Simulation summary

Ho2AlSi2 [Immm] was studied in r2SCAN, where its electric field gradient Vzz at Al equals -1.73 ×10²¹ V/m², its ηQ(Al) equals 0.36, its magnitude of e²qQ/h at the Al site equals 6.14 MHz, its highest zero-field quadrupole resonance frequency of the Al nuclei equals 1.80 MHz, its electric field gradient Vzz at Si equals 3.32 ×10²¹ V/m² and its ηQ(Si) equals 0.82.
Within HSE06, antimony incorporated on the aluminum site (Sb_{Al}) in non-crystalline Al40O60 (average over sites) (remark: this method missed its lab check; a learned potential made the glass) is found to have a vertical charge transition level above the VBM, charge +2 to +1 of 4.36 eV, a vertical charge transition level below the CBM, charge +2 to +1 of 1.10 eV, a vertical charge transition level above the VBM, charge +1 to +2 of 0.65 eV, a vertical charge transition level below the CBM, charge +1 to +2 of 4.82 eV, a vertical charge transition level above the VBM, charge +1 to 0 of 3.95 eV and a vertical charge transition level below the CBM, charge +1 to 0 of 1.51 eV.
Ba5Ga6F2 [P-3c1] was studied in r2SCAN, where its E above hull equals 0.0 meV atom⁻¹, its atomization energy per atom equals 3.63 eV per atom and its calculated density equals 4.98 g/cm³.
ZrCoNiZn [F222] was studied in MS0, where its DOS near EF (about ±0.2 eV) equals 0.500 states/eV per atom and its mean Fermi velocity ⟨vF⟩ equals 3.885 10⁵ m/s.
Ba2BiCmO6 [P2_1/c] was studied in r2SCAN, where its first-neighbor distance r(Bi–O) equals 2.12 angstrom, its Cm–O nearest-neighbor distance equals 2.29 angstrom and its first-neighbor distance r(Ba–O) equals 2.72 angstrom.
Ag2CdSiTe3Se [Cm] was studied in r2SCAN+rVV10, where its calculated density equals 5.77 g/cm³, its energy relative to competing phases equals 41 meV atom⁻¹ and its atomization energy per atom equals 3.07 eV per atom.
Within HSE06, the scandium–yttrium complex (Sc_{Hf}–Y_{Hf}) in HZO [Pc] (long-range-ordered alloy) (remark: the host may rearrange around Sc_Hf–Y_Hf(+2); the host may rearrange around Sc_Hf(+1); the host may rearrange around Y_Hf(+1)) is found to have an Eb (positive if bound) for Fermi level at the host's own trapped hole's level of 0.63 eV.
Within HSE06, Ti3NSe3 [P2_1/m] is found to have a theoretical Eg of 0.0 eV.
FePd3Cu2 [P4/mmm] was studied in r2SCAN, where its ρλ along the worst axis equals 16.3 ×10⁻¹⁶ Ω m² and its current spin polarisation P equals 59 %.
Cs3Sc2ThTe6 [C2/m] was studied in r2SCAN+rVV10, where its density of states at the Fermi energy including spin-orbit interaction equals 0.46 per eV per atom.
Within PBEsol, CuAlF4 [P-43m] (pressurized to 6 GPa) (remark: doubtful) is found to have a directionally averaged hole effective mass (harmonic mean) of 7.276 m0.
LiTlO [Pmmn] was studied in r2SCAN+SOC, where its VB spin splitting equals 0.00 meV, its linear-in-k valence-band spin-splitting parameter equals 0.00 eV Å, its magnitude of the conduction-band spin splitting equals 0.00 meV and its conduction band spin splitting parameter αc equals 0.00 eV Å.
Within r2SCAN, LaCuSeS [P2_1/c] is found to have a La 5d PDOS per atom integrated over occupied states of 1.8, a La 4f PDOS per atom integrated over occupied states of 0.2, an occupied La 4f band center relative to the valence band maximum of -2.00 eV, a Cu 3d PDOS per atom integrated over occupied states of 9.7, an occupied Cu 3d band center relative to the valence band maximum of -2.09 eV and a Se 4p PDOS per atom integrated over occupied states of 4.8.
Within r2SCAN, Cu2AlSe2S [Cc] is found to have a Cu 3d PDOS per atom integrated over occupied states of 9.6, a Cu 3d-band center vs. EF (occupied states) of -2.13 eV, an Al 3p PDOS per atom integrated over occupied states of 1.7, a Se 4p PDOS per atom integrated over occupied states of 4.7, a Se 4p-band center vs. EF (occupied states) of -3.39 eV and a S 3p PDOS per atom integrated over occupied states of 4.9.
Within r2SCAN+rVV10, a neutral oxygen vacancy (V_{O}) in Li2PbTeO6 [R3] is found to have a net magnetic moment of the vacancy supercell relative to the pristine supercell of 0.00 μB.
Within r2SCAN, MgCu3H [Pm-3m] is found to have a theoretical Eg of 0.0 eV.